We ran EAM (force field) on MgTi5 (P-6m2) (at 5 GPa) (remark: without LO-TO splitting) and found that its maximum zone-center phonon frequency (no LO-TO splitting) is 331 cm^-1.
We ran r²SCAN+rVV10 on RaCuScSe3 (Cmcm) and found that its electric field gradient Vzz at Ra is 12.1 ×10²¹ V/m², its Ra-site field-gradient asymmetry parameter is 0.43, its electric field gradient Vzz at Cu is -0.48 ×10²¹ V/m², its Cu-site field-gradient asymmetry parameter is 0.06, its Cu NQCC (absolute value) is 2.57 MHz and its highest NQR transition frequency for Cu is 1.28 MHz.
When Ba3Cr2PuO9 (P-3m1) is calculated with r²SCAN+U, the magnitude of the Cr spin magnetic moment with spin-orbit coupling is 2.33 μB and the magnitude of the Pu spin magnetic moment with spin-orbit coupling is 2.15 μB.
When Sr2MnGeO6 (Fm-3m) is calculated with r²SCAN, the maximum magnetic moment on an individual atom is 2.45 μB, the spontaneous magnetization is 0.00 T and the energy of the lowest non-ferromagnetic order relative to the ferromagnetic state is -17 meV per magnetic atom.
When IrPdZn5 (P4/mmm) is calculated with r²SCAN, the nearest-neighbour bond length d(Ir–Zn) is 2.54 Å, the distance between nearest zinc atoms is 2.60 Å and the nearest-neighbour bond length d(Pd–Zn) is 2.63 Å.
We ran r²SCAN+rVV10 on the F-43m GaP(100)/Pnma Sb2Se3(100) interface and found that its ideal work of separation (W_sep) is 0.89 J/m², its shortest nearest-neighbor distance across the interface is 2.39 Å and its interface dipole potential is 0.81 eV.
When Nb3SnGe5 (C2) is calculated with MACE-MPA-0 (machine-learned potential), the ΔEf is -0.29 eV atom⁻¹.
We ran r²SCAN+rVV10 on NaSbTeSe (R3m) and found that its nearest-neighbour bond length d(Sb–Se) is 2.93 Å, its nearest-neighbour bond length d(Na–Se) is 2.98 Å and its nearest-neighbour bond length d(Sb–Te) is 3.04 Å.
We ran r²SCAN on Zr2Mn3Al (C2/m) and found that its G-modulus is 78.7 GPa, its Young's modulus E is 182 GPa, its transverse contraction ratio is 0.16, its calculated density is 6.11 g cm⁻³, its inverse volume compressibility is 89.0 GPa and its elastic anisotropy (universal index) is 0.05.
We ran r²SCAN on calcium tartrate (CaH4C4O6) (C2221) and found that its upper limit of the phonon spectrum is 3321 cm^-1, its ωLO,max at Γ is 3321 cm^-1, its centroid of the phonon DOS is 922 cm^-1, its Debye temp. (from avg. phonon frequency) is 1769 K, its largest gap in the vibrational density of states (VDOS) is 1346 cm^-1 and its zero-point energy correction is 171.5 meV/atom.
When an I-42d CuBS2(101)/I-42m NiSi3P4(100) stack is calculated with r²SCAN+rVV10 with HSE06 band edges, the valence band offset of CuBS2 with respect to NiSi3P4 is -0.550 eV and the conduction band offset of CuBS2 with respect to NiSi3P4 is 1.27 eV.
We ran r²SCAN+rVV10 on UAsSe4 (P2/m) and found that its Se 4p orbital occupancy per atom is 4.2 and its occupied Se 4p band centre relative to the VBM is -1.90 eV.